Simulation summary

## Zr2CN (space group P4mm)
DFT-PBEsol results
resistivity from phonons at 300 K (in the basal plane): 16.46 μΩ cm
resistivity from phonons at 300 K (along c): 15.64 μΩ cm
electron-phonon coupling constant λ: 0.485
electrons' mean free path at 300 K: 7.842 nm

## NbBS (space group R-3m)
rVV10 results
bulk modulus: 84 GPa

## Ba2TiSe4 (space group I4/mmm)
r2SCAN+rVV10 results
remark: has imaginary modes; may be too low, without LO-TO splitting
highest phonon frequency: 283 cm-1

## AgTe₂Se₃ (space group I4/mmm)
r2SCAN+rVV10 results
states at the Fermi level: 0.45 per eV per atom

## Sr₄PSbICl (space group P2/m)
DSH results
calculated band gap: 2.2 eV

## PZT 20/80 (space group Cmm2), Bi atom occupying a Pb lattice site, 4e position (0, 0.2, -0.01), grown under conditions most conducive to this defect
r2SCAN with HSE06 band edges results
remark: further charges may be stable
formation energy with Fermi level at valence band top (charge +1): -1.75 eV
formation energy with Fermi level at valence band top (charge 0): 1.24 eV

## SrPdCuGa (space group R3m)
DFT (r2SCAN) results
unscreened plasma energy of free electrons: 6.11 eV
least unscreened plasma energy over polarisations: 2.99 eV
lowest plasmon: 11.34 eV
plasmonic quality −ε1/ε2 at 633 nm: 1.6
sunlight absorbed by an opaque piece: 32 %
daylight through a 10 nm film: 58 %

## Ta₂Co/H-terminated diamond(001) contact
r2SCAN with HSE06 band edges results
remark: this method failed its lab check
electron barrier: 4.39 eV
hole barrier: 0.90 eV

## LiTiSi2O6 (space group C2/c)
DFT (r2SCAN) results
formation energy: -3.0 eV/atom

## ZrTi₅N₆ (space group C2/m)
DFT (r2SCAN) results
net magnetic moment: 0.0 μB/atom

## WIr (space group P4/mmm)
DFT-PBEsol results
resistivity times mean free path, ρλ (in the basal plane): 7.331 10⁻¹⁶ Ω m²
resistivity times mean free path, ρλ (along c): 9.668 10⁻¹⁶ Ω m²

## NaMgRuCl₆ (space group P-31c), 99Ru nuclear gamma resonance (NGR) spectrum
DFT (r2SCAN) results
isomer shift against Ru metal (Ru): -0.66 mm/s
quadrupole coupling (Ru): 1.42 mm/s
field gradient Vzz (Ru): 18.3 ×10²¹ V/m²
field gradient's asymmetry (Ru): 0.03

## K₂FeIrO₆ (space group Fm-3m)
r2SCAN+U results
nearest neighbours (Ir–O): 1.90 Å
nearest neighbours (Fe–O): 2.02 Å
nearest neighbours (K–O): 2.77 Å

## BaRuIrAs2, (100) film, about 8 Å thick, with Cu for the outermost Ru
HSEsol results
density of states within about 0.2 eV of the Fermi level: 0.273 states/eV per atom

## C16H15NO8 (space group P-1)
r2SCAN+rVV10 results
volume: 9 Å³/atom

## GaN/In₀.₂₅Al₀.₆₈₇₅Ga₀.₀₆₂₅N heterojunction grown on GaN(0001)
HSE06+SOC results
calculated first layer's gap: 3.223 eV
calculated second layer's gap: 3.495 eV

## GdCuO3 (space group Pbcm)
HSE06, on the structure from r2SCAN, of the electrons alone, at long wavelengths results
birefringence in HSE06: 0.555
refractive index in HSE06: 2.316

## SrAu3Sb (space group Cmcm)
r2SCAN+rVV10 results
plasma frequency: 2.92 eV
rms Fermi velocity: 4.73 ×10⁵ m/s
resistivity times mean free path: 29.3 ×10⁻¹⁶ Ω m²
lowest plasma frequency: 2.82 eV
highest plasma frequency: 2.97 eV
resistivity times mean free path along best axis: 25.7 ×10⁻¹⁶ Ω m²

## CaCu₂Sn₂ (space group C2/m), uniaxially strained by -1.5% along [001]
DFT-PBEsol results
lowest optical phonon at the zone centre (negative if imaginary): 95.71 cm⁻¹

## K2ZnBr4 (space group P21)
r2SCAN and r2SCAN+rVV10 results
highest polar longitudinal frequency: 240 cm-1

## AuAlS₂ (space group Ibam)
r2SCAN+rVV10 results
energy above hull: 47 meV/atom
cohesive energy: 4.23 eV/atom
density: 5.61 g/cm³
formation energy with spin-orbit coupling: -0.790 eV/atom

## CaPtIn₂ (130) (space group Cmcm)
r2SCAN+rVV10 results
work function: 3.8 eV

## LaGd₅Al₆O₁₈ (space group P2₁/m)
DFT (r2SCAN) results
formation energy: -3.6 eV/atom

## C₁₄H₁₂F₄Br₂N₂ (space group P2₁/c)
HSE06+D3 results
remark: doubtful: two programs disagree under rVV10
lattice constant c: 13.38 Å
β of the conventional cell: 104.2 °

## Cu6TaNbSe8 (space group F-43m)
DFT (r2SCAN) results
elastic constant (C11): 81.3 GPa
elastic constant (C12): 16.4 GPa
elastic constant (C44): 20.4 GPa

## VCr₁₄Fe (space group Cmmm)
r2SCAN+SOC results
orbital moments (spins along c, V): -0.017 μB
orbital moments (spins along b, V): -0.016 μB

## UAu₂Al₂ (space group P4/nmm)
DFT (r2SCAN) results
volume: 20 Å³/atom

## SrCu₄Sn (space group F-43m), Mn atom occupying a Cu lattice site, on 1 of 16 sublattice sites
DFT (LDA) results
remark: doubtful: the moment doesn't fit the electron count, so bands are partly filled on this k-mesh
net spin moment of the cell: 4.222 μB
largest spin moment on one atom: 3.551 μB

## Zr₂RuAl₃ (space group P6₃/mmc)
DFT (r2SCAN) results
elastic constant (C11): 249 GPa
elastic constant (C12): 86.7 GPa
elastic constant (C13): 89.6 GPa
elastic constant (C33): 279 GPa
elastic constant (C44): 109 GPa

## SrLaMnTiO6 (space group P2/c)
r2SCAN+U results
calculated band gap: 0.0 eV

## K₂TiSnO₄ (space group Pmmn)
r2SCAN+SOC results
valence spin splitting: 0.00 meV
valence spin splitting coefficient α: 0.00 eV Å
conduction spin splitting: 0.00 meV
conduction spin splitting coefficient α: 0.00 eV Å

## MnZn2H5 (space group Imm2)
DFT (r2SCAN) results
hole mass (along a): 1.3 m_e
hole mass (along b): 5.7 m_e
hole mass (along c): 6.6 m_e